DFT results

Q: What does DFT (r2SCAN) give for the ($\mathrm{Cu_{Ga}}$ + $\mathrm{Se_{As}}$) complex in zinc-blende GaAs (space group #216)?
A: The trap level E$_t$ − E$_v$ (0/-1) is 0.19 eV.